L12 PtPd3, (001) biaxial strain, ε = -1%; EAM (force field) (remark: without LO-TO splitting); highest zone-center phonon frequency: 214 cm-1
KSnHI2 [P21/m], on the lattice of KSnFI2; rVV10 (remark: without LO-TO splitting); highest zone-center phonon frequency: 1359 cm-1
Ca3Ir4Ge4 [I-43m]; r2SCAN (remark: without LO-TO splitting); highest zone-center phonon frequency: 308 cm-1
YCuSnSe3 [P2_1/m]; r2SCAN (remark: without LO-TO splitting); highest zone-center phonon frequency: 204 cm-1
PbNbP2O8 [C2/m]; HSE06 (remark: without LO-TO splitting); highest zone-center phonon frequency: 1199 cm-1
CaWAs3 [C2/m]; PET-OMAD-S (machine-learned potential) (remark: without LO-TO splitting); highest zone-center phonon frequency: 299 cm-1
Co(H3PO4)2(H2PO4)2 [P-1]; r²SCAN+U+rVV10 (remark: without LO-TO splitting); highest zone-center phonon frequency: 3448 cm-1
Ag3Tl2BiO6 [C2/m], +1.6% biaxial (100) strain at constant perpendicular cell length; PBEsol (remark: without LO-TO splitting); highest zone-center phonon frequency: 497 cm-1
PtAl4Ge [P4/mmm]; PBEsol (remark: without LO-TO splitting); highest zone-center phonon frequency: 360 cm-1
Ti2Ni2Ga [P4/mbm]; PBEsol (remark: without LO-TO splitting); highest zone-center phonon frequency: 310 cm-1
Ge8SiC [Imm2], -3.6% biaxial strain in the (001) plane, other dimensions held; PET-OMAD-S (machine-learned potential) (remark: without LO-TO splitting); highest zone-center phonon frequency: 548 cm-1
MoAlGe [P3_212]; MACE-MPA-0 (machine-learned potential) (remark: without LO-TO splitting); highest zone-center phonon frequency: 300 cm-1
NiRh2S4 [Fd-3m]; r2SCAN (remark: without LO-TO splitting); highest zone-center phonon frequency: 370 cm-1
Sr2ThAg2S5 [C2/m]; HISS+SOC (remark: without LO-TO splitting); highest zone-center phonon frequency: 309 cm-1
K2FeF4 [I4/mmm]; r²SCAN+U (remark: without LO-TO splitting); highest zone-center phonon frequency: 425 cm-1
Cu3Ni3Sn2 [Fmmm]; r2SCAN (remark: without LO-TO splitting); highest zone-center phonon frequency: 248 cm-1